Simulation summary

crystal, space group, functional, result
Ga2Hf2Pt, "C2/m, no. 12", SevenNet-l3i5 (machine-learned potential), volume of the unit cell (20 atoms) 363.5 Å³
Ag4Ba2InSn3, "P-4m2, no. 115", vdW-DF-cx, volume of the unit cell (Z = 1) 258.8 Å³; volume per atom 25.88 Å³